Computed values

Crystal	Symmetry	Functional	Volume per atom [Å³ per atom]
Zn2CoF6	Pbcn	r2SCAN+U+rVV10	11.3